Simulation summary

We ran r2SCAN+rVV10 and r2SCAN on Cu₂BeGeTe₄ (space group I-4) and found that its directionally averaged high-frequency permittivity is 14.04.
When Ag₃InGa₂Se₆ (space group I-4) is calculated with r2SCAN+rVV10 and r2SCAN, the directionally averaged high-frequency permittivity is 7.92.